| Compound | Symmetry | System | Theory | Result |
|---|---|---|---|---|
| ScₓY₁₋ₓVO₄ (x = 0.75) | I4₁/amd | randomly mixed alloy | hybrid DFT (HSE06) | conduction band edge near k = (0, 0, 0.19) relative to the VBM 4.38 eV |
| Cu₃Sb₀.₂₅As₀.₇₅S₄ | I4̄2m | randomly mixed alloy | hybrid DFT (HSE06) | band gap to the lowest conduction band at (0.5, 0.5, 0.5) on the Brillouin zone boundary 0.91 eV |
| SnₓSr₁₋ₓTe (x = 0.743) | Fm3̄m | randomly mixed alloy | hybrid DFT (HSE06) | conduction band edge near k = (0.37, 0.37, 0.1) relative to the VBM 1.62 eV |
| SbBiSe₃ | Pnma | randomly mixed alloy | hybrid DFT (HSE06) | conduction band edge near k = (0, 0.14, 0) relative to the VBM 1.57 eV; conduction band edge near k = (0.27, 0.29, 0) relative to the VBM 1.59 eV; band gap to the lowest conduction band at (0.5, 0, 0) on the Brillouin zone boundary 1.76 eV |